DFT results

crystal & symmetry & case & method & intrinsic resistivity at 300 K [μΩ·cm] \\
\hline
AgPt & P4/nmm & on the lattice of RuPt & DFT-PBEsol & 7 \\